DFT results

Within r²SCAN+rVV10, LiBaN in Pnma is found to have an atomic volume of 18.2 Å³ per atom.
orthorhombic AgPrAs$_2$ in Pnma, no. 62 was studied in DFT (r2SCAN), where its average Pr Bader charge equals 1.65 e, its average Ag Bader charge equals 0.01 e and its average As Bader charge equals -0.83 e.
hexagonal BiTeF in P6$_3$mc, no. 186 (-1% (0001) biaxial strain) was studied in DFT (r2SCAN), where its static dielectric constant κ equals 35.0.
Within r²SCAN+rVV10, cubic TiNpBa$_2$S$_6$ in Fm$\bar{3}$m, no. 225 is found to have an atomic volume of 25.1 Å³ per atom.
Within DFT (r2SCAN), orthorhombic Zn$_6$AuAg$_5$ in Immm, no. 71 is found to have a reflectivity at 450 nm of 57 %, a reflectivity at 550 nm of 62 %, a reflectivity at 633 nm of 80 % and a reflectivity at 650 nm of 85 %.
LaPt4CuGa2 in R-3m was studied in DFT (r2SCAN), where its real part of the relative permittivity at 633 nm equals -9.7 and its Im(ε) at 633 nm equals 19.
Within HSE06+SOC, electrons in tetragonal SBN50 in P4/mmm, no. 123 is found to have a S (300 K, doping 1e+18 cm⁻³) of -527 μV/K, a S (300 K, doping 1e+19 cm⁻³) of -333 μV/K, a S (300 K, doping 1e+20 cm⁻³) of -166 μV/K and a S (300 K, doping 1e+21 cm⁻³) of -59 μV/K.
Within DFT (r2SCAN), monoclinic Tc$_2$Sr$_2$Si$_2$C in C2/m, no. 12 is found to have an atomic volume of 20.4 Å³ per atom.